Simulation summary

| Compound | Symmetry | Theory | C_V at 50 K [J/(mol K)] | C_V at 100 K [J/(mol K)] | C_V at 200 K [J/(mol K)] | C_V at 298 K [J/(mol K)] | C_V at 600 K [J/(mol K)] | C_V at 1000 K [J/(mol K)] |
|---|---|---|---|---|---|---|---|---|
| Ba₂FeScO₆ | #225 | r²SCAN+U | 29 | 87 | 168 | 205 | 237 | 245 |
| rhodium silicide (RhSi) | #14 | DFT-r2SCAN | 6.6 | 21.4 | 38.0 | 43.8 | 48.2 | 49.2 |
| Cu2MoSe4 | I-42m | r²SCAN+rVV10 | 56.7 | 110.6 | 151.2 | 163.1 | 171.5 | 173.6 |
| BaNi₂S₄ | #11 | DFT-r2SCAN | 37.8 | 86.1 | 137.2 | 155.4 | 169.4 | 172.9 |
| HZO (HfZrO4) | #4 | DFT-r2SCAN | 13.2 | 42.0 | 87.6 | 112.8 | 138.6 | 145.2 |
| YMn2O5 | Pbam | r²SCAN+U | 12.0 | 47.2 | 110.4 | 146.4 | 183.2 | 193.6 |
| Ti₂AlN | #160 | DFT-r2SCAN | 4.8 | 27.6 | 62.4 | 78.4 | 93.6 | 97.6 |
| Mg3Pt2Al | Fd-3m | DFT-r2SCAN | 37.2 | 84.0 | 124.8 | 137.4 | 146.4 | 148.2 |
| Al₃AsTe₃ | #8 | r²SCAN+rVV10 | 58.8 | 102.2 | 144.9 | 159.6 | 170.8 | 172.9 |
| Co₃O₂F₄ | #14 | r²SCAN+U | 21.6 | 76.5 | 150.3 | 182.7 | 212.4 | 219.6 |
| Cu₂BeSnTe₄ | #82 | r²SCAN+rVV10 | 78.4 | 136.0 | 174.4 | 186.4 | 196.0 | 198.4 |
| Ca₂CdAs₂ | #36 | r²SCAN+rVV10 | 42.5 | 87.0 | 113.0 | 119.0 | 123.5 | 124.0 |